First-principles data

ErTiC4 (Pmmm); GGA-PBEsol; cell volume V: 55.42 Å³; number of formula units Z: 1
LaPd5Sb (R-3); r²SCAN+rVV10; cell volume V (hexagonal axes, 42 atoms): 770.7 Å³
Ba4SbTe2F (I4/mmm); GGA-PBEsol; cell volume V: 626.7 Å³; number of formula units Z: 2
C14H10CoN6O4 (Cc); r²SCAN+rVV10; cell volume V (140 atoms): 1504 Å³
Lu3AlO6 (Cmc21); PET-OMAD-S (machine-learned potential); cell volume V (40 atoms): 497.9 Å³; volume per atom: 12.45 Å³
γ-Ge3N4 (Fd-3m); PBEsol+D3(BJ); cell volume V (Z = 8): 548.2 Å³
diamond-cubic germanium; Tersoff (force field); cell volume V (8 atoms): 181.0 Å³
Cs2RbZn3H9 (R-3m); vdW-DF2; cell volume V (hexagonal axes, Z = 3): 704.0 Å³
TaNbW5Mo (R3m); DFT-LDA; cell volume V (hexagonal axes): 378.2 Å³; number of atoms in the cell: 24
K3YCl6 (R-3); WC; cell volume V (hexagonal axes): 956.1 Å³; number of formula units Z: 3
2H-gallium antimonide; DFT-LDA; cell volume V (4 atoms): 110.5 Å³
Pt3SSe5 (Cm); rev-vdW-DF2; cell volume V: 364.6 Å³; number of formula units Z: 2; volume per atom: 20.26 Å³
hexagonal close-packed potassium; PET-OMAD-S (machine-learned potential); cell volume V (2 atoms): 142.0 Å³; volume per atom: 71.01 Å³
Li2AgBiSe3 (Cc); r²SCAN+rVV10; cell volume V: 647.4 Å³; number of atoms in the cell: 28
TiNi9Ga2 (P4/mmm); r²SCAN; cell volume V (12 atoms): 133.9 Å³; volume per atom: 11.16 Å³
CaAl2Si2-type BaCd2As2; mBEEF; cell volume V: 139.4 Å³; number of atoms in the cell: 5
marcasite-type osmium diphosphide (Pnnm); PET-OMat-S (machine-learned potential); cell volume V (6 atoms): 89.73 Å³
La2PtPd (Pmc2_1); PET-OMat-S (machine-learned potential); cell volume V (Z = 2): 204.2 Å³
Al2B2AsP3 (Pm); SevenNet-l3i5 (machine-learned potential); cell volume V (8 atoms): 129.2 Å³; volume per atom: 16.15 Å³
Ag2S3 (Fdd2); GGA-PBEsol; cell volume V: 888.3 Å³; number of atoms in the cell: 40
Cd2I3Br (Pm); HSE06+D3; cell volume V: 427.5 Å³; number of atoms in the cell: 12
R-niobium pentoxide; TM; cell volume V (Z = 2): 197.6 Å³
uranium trisilicide (Pm-3m); r²SCANh; cell volume V (4 atoms): 65.20 Å³; volume per atom: 16.30 Å³
C12H12N2S2 (P-1); HSE06+D3; cell volume V (Z = 1): 292.5 Å³